First-principles data

- Zr2CAs (P6_3/mmc, no. 194): DFT-r2SCAN CIE L* 70, CIELAB a* 2, CIELAB b* (+ yellow, − blue) -1, chroma (C*ab) 2
- V2PdNiO8 (P-3m1, no. 164): r2SCAN+U magnetic moment on the nickel atom 1.70 μ_B
- CsCaCuSe2 (Cmme): DD-RSH-CAM calculated min. direct gap 4.341 eV
- NbTaLi2Se6 (R3, no. 146): DFT-r2SCAN cell volume per atom 22 Å³ per atom
- RhRuHfSc (F-43m, no. 216): DFT-r2SCAN absorptive part of the interband relative permittivity at 3 eV 10, absorptive part of the interband relative permittivity at 5 eV 16
- orthorhombic perovskite-structured NaTaO3 (120) with a TiN (001) overlayer: r2SCAN+rVV10 (remark: this method failed a lab check: a work of adhesion's change between two substrates) W_sep 0.670 J/m^2, work of adhesion (limited to the metal's work of cohesion) 0.668 J/m^2, wetting angle θ 129 °
- Sr3PdPt6B2 (R-3m): DFT-r2SCAN Vzz(Pd) -11.2 ×10²¹ V/m², ηQ(Pd) 0.00, absolute value of eQV_zz/h at the palladium nucleus 179 MHz, maximum palladium nuclear quadrupole resonance (NQR) frequency 53.6 MHz, ηQ(B) 0.00
- AlRuLa (Pnma, no. 62): DFT-r2SCAN ħω_p (intraband, unscreened) 3.59 eV, smallest eigenvalue of the unscreened plasma frequency tensor 3.04 eV, lowest volume plasmon energy Ep 13.93 eV, plasmonic FOM (−Re ε/Im ε) at 633 nm 0.10, αs (opaque sample) 39 %, daylight transmittance of a 10 nm film 19 %
- Pa2AsN2 (P-3m1): DFT-r2SCAN Pa-6d N(EF) per eV per Pa atom 0.17, Pa-5f N(EF) per eV per Pa atom 0.67, As-4s N(EF) per eV per As atom 0.002, As-4p N(EF) per eV per As atom 0.021, N-2p N(EF) per eV per N atom 0.020
- Pb9O4Br10 (0 0 1) surface (P4/n, no. 85), terminated by a half-occupied layer of Br over 5 Br: r2SCAN+rVV10 surface energy per unit area 0.3 J/m^2
- C5H8N4O6 (P-1, no. 2): r2SCAN+rVV10 convex hull distance ΔE_hull 311 meV/atom, cohesive energy (E_coh) 4.54 eV per atom, ρ_calc 1.78 g/cc
- SnIn2Pd4La (R-3m, no. 166): DFT-r2SCAN avg. Bader vol. (La) 22.9 Å³, avg. Bader vol. (Pd) 21.2 Å³, avg. Bader vol. (In) 19.4 Å³, avg. Bader vol. (Sn) 16.8 Å³
- Fe3Al (Pm-3n): DFT-r2SCAN magnetic moment on the iron atom 2.64 μ_B, magnetic moment on the aluminum atom -0.19 μ_B; vs experiment: Fe3Al (phase not stated): ordered moment 1.5 μB (for Fe, Fe A site, ordered alloy)
- NbTaTiN3 (P3m1, no. 156): DFT-PBEsol electronic density of states near the Fermi level (within about 0.2 eV) 0.433 states/eV per atom
- cation-ordered wurtzite WZn3N4, valence-band holes: HSE06 + SOC Seebeck coefficient at 600 K and a carrier concentration of 1e+18 cm⁻³ 642 μV K⁻¹, Seebeck coefficient at 600 K and a carrier concentration of 1e+19 cm⁻³ 444 μV K⁻¹, Seebeck coefficient at 600 K and a carrier concentration of 1e+20 cm⁻³ 257 μV K⁻¹, Seebeck coefficient at 600 K and a carrier concentration of 1e+21 cm⁻³ 122 μV K⁻¹
- Hf2ZrRh (P4/mmm): DFT-r2SCAN ħω_p (intraband, unscreened) 4.36 eV, smallest eigenvalue of the unscreened plasma frequency tensor 4.09 eV, lowest volume plasmon energy Ep 16.77 eV, plasmonic FOM (−Re ε/Im ε) at 633 nm 0.29, αs (opaque sample) 38 %, daylight transmittance of a 10 nm film 22 %
- Al3MgY (Cmcm, no. 63): DFT-r2SCAN ħω_p (intraband, unscreened) 4.08 eV, smallest eigenvalue of the unscreened plasma frequency tensor 2.00 eV, lowest volume plasmon energy Ep 14.21 eV, αs (opaque sample) 36 %, daylight transmittance of a 10 nm film 14 %, hyperbolic window width 0.00 eV
- AlPd6Ba2As (R-3m, no. 166): DFT-r2SCAN real part of the dielectric function at 633 nm 3.4, ε2 at 633 nm 17
- Ag2SrSe2 (P-3m1, no. 164): DFT-HSE06 calculated smallest valence-to-conduction band separation at the same k-point 1.47 eV
- HgAg2Rb2Cl6 (R-3m, no. 166): r2SCAN+rVV10 shifted to the HSE06 gap long-wavelength index of refraction 1.83, clamped-ion dielectric permittivity ε(∞) 3.35, n at 589 nm 1.91, static electronic birefringence 0.065, 589 nm birefringence 0.105, direct absorption onset at α = 1 μm⁻¹ 2.59 eV
- GaBa2SbO (P2_1/m, no. 11): r2SCAN+rVV10 convex hull distance ΔE_hull 60 meV/atom, cohesive energy (E_coh) 4.27 eV per atom, ρ_calc 5.36 g/cc, E_form (SOC) -1.647 eV per atom
- BaOHI (Pnma, no. 62), La_Ba center: r2SCAN+rVV10 with HSE06 band edges (remark: further charges may be stable) no. of unpaired electrons for defect charge +1 0.00, no. of unpaired electrons for defect charge 0 1
- Ni12PtFe3 (P4/mmm, no. 123): DFT-r2SCAN C13 170.1 GPa, C33 293.7 GPa, C44 135.5 GPa, largest atomic spin magnetic moment 3.218 μ_B, Poisson's ratio from the Hill-averaged bulk and shear moduli 0.297, polycrystalline longitudinal sound velocity 5.884 km/s
- Ba4Bi2O (I4/mmm), temperature: 300, bands: hse06, doping: 20: r2SCAN's bands fitted to HSE06's (with spin-orbit coupling) Eg used (HSE06+SOC, < 0 for band overlap) 0.48 eV